First-principles data

DFT (r2SCAN) run on LiAlCr4S8 (F-43m) finished: volume of the conventional unit cell (56 atoms) = 1005 Å³
optB86b-vdW run on LaCu2Sn3 (P6/mmm) finished: volume of the conventional unit cell = 135.8 Å³, number of formula units Z = 1